First-principles data

When trigonal Gd$_{2}$SnO$_{2}$Br$_{4}$ (P-3m1, No. 164) is calculated with r2SCAN+rVV10, the ¹¹⁹Sn Mössbauer quadrupole splitting ΔE$_{Q}$ is 0.08 mm/s.